Simulation summary

r²SCAN+rVV10 shifted to the HSE06 gap predicts that Tl5LaCl8 (I-4) has an onset of direct absorption at 1 per μm of 4.46 eV, a calculated onset above band gap of 0.17 eV, an onset of direct absorption at 10 per μm of 4.63 eV, a direct absorption at 589 nm of 0.00 per μm and an efficiency of an ideal solar cell 0.5 μm thick by direct absorption of 0.0 %.
r²SCAN shifted to the HSE06 gap predicts that tetragonal Au2BaO4 (I41/a, #88) has an onset of direct absorption at 1 per μm of 3.18 eV, a calculated onset above band gap of 0.08 eV, an onset of direct absorption at 10 per μm of 4.10 eV, a direct absorption at 589 nm of 0.00 per μm and an efficiency of an ideal solar cell 0.5 μm thick by direct absorption of 2.5 %.
r²SCAN+rVV10 shifted to the HSE06 gap gives Pt(SO4)2 (C2/m) an onset of direct absorption at 1 per μm of 3.93 eV, a calculated onset above band gap of 0.30 eV, an onset of direct absorption at 10 per μm of 4.09 eV, a direct absorption at 589 nm of 0.00 per μm and an efficiency of an ideal solar cell 0.5 μm thick by direct absorption of 0.1 %.
r²SCAN+U+rVV10 shifted to the HSE06 gap predicts that Mn5TiO12 (C2/m) has an onset of direct absorption at 1 per μm of 3.51 eV, a calculated onset above band gap of 0.29 eV, an onset of direct absorption at 10 per μm of 3.72 eV, a direct absorption at 589 nm of 0.00 per μm and an efficiency of an ideal solar cell 0.5 μm thick by direct absorption of 1.1 %.
r²SCAN+U shifted to the HSE06 gap predicts that CoFe3Cr2(PO4)6 (R3) has an onset of direct absorption at 1 per μm of 3.00 eV, a calculated onset above band gap of 0.00 eV, an onset of direct absorption at 10 per μm of 3.09 eV, a direct absorption at 589 nm of 0.00 per μm and an efficiency of an ideal solar cell 0.5 μm thick by direct absorption of 4.6 %.
r²SCAN+rVV10 shifted to the HSE06 gap predicts that monoclinic Cl4CsPu (P21/c, #14) has an onset of direct absorption at 1 per μm of 3.49 eV, a calculated onset above band gap of 0.15 eV, an onset of direct absorption at 10 per μm of 6.05 eV, a direct absorption at 589 nm of 0.00 per μm and an efficiency of an ideal solar cell 0.5 μm thick by direct absorption of 1.3 %.
r²SCAN+rVV10 shifted to the HSE06 gap predicts that triclinic C12H8Cu3N14O6 (P-1, #2) has an onset of direct absorption at 1 per μm of 3.20 eV, a calculated onset above band gap of 0.51 eV, an onset of direct absorption at 10 per μm of 3.34 eV, a direct absorption at 589 nm of 0.00 per μm and an efficiency of an ideal solar cell 0.5 μm thick by direct absorption of 2.3 %.
r²SCAN shifted to the HSE06 gap gives monoclinic BiMo2O8Rb (P21/c, #14) an onset of direct absorption at 1 per μm of 4.06 eV, a calculated onset above band gap of 0.00 eV, an onset of direct absorption at 10 per μm of 4.08 eV, a direct absorption at 589 nm of 0.00 per μm and an efficiency of an ideal solar cell 0.5 μm thick by direct absorption of 0.0 %.